r2SCAN+D4 run on tetragonal tantalum telluride Ta2Te in P4/mmm finished: cell volume (12 atoms) = 262.2 Å³, volume per atom = 21.85 Å³